First-principles data

double perovskite Ca3TeO6, N substituting for O, site 4e at 0.17 0.18 0.45 by r2SCAN with HSE06 band edges -> PL band width W(300 K) for electron capture by the 0 state 0.70 eV
Ba8HfTi7O24 [I4mm] by r2SCAN+rVV10 -> ρ_calc 6.39 g/cm3, formation energy with respect to competing phases 5 meV atom⁻¹, cohesive energy per atom 6.70 eV per atom
CaTiAs2 [R-3m] by r²SCAN -> density of states at the Fermi energy 0.20 per eV per atom
Ti2VC2 [C2/m] by r²SCAN -> K_0 197 GPa